Calculated properties

Task: estimate the PET-OMAD-S (machine-learned potential) result for tetragonal B2Sc3N4P (I-4m2, tetragonal).
Answer: cell volume 236.9 Å³ and number of formula units Z 2

Task: estimate the r2SCAN result for HfSiS (P4/nmm).
Answer: unit-cell volume 99.78 Å³ and number of formula units Z 2

Task: estimate the r2SCAN result for Ba2CaMnSe4 (P21/m).
Answer: volume of the unit cell (Z = 2) 479.5 Å³

Task: estimate the Stillinger-Weber (force field) result for Zn3SSeTe (Cm).
Answer: cell volume (12 atoms) 285.1 Å³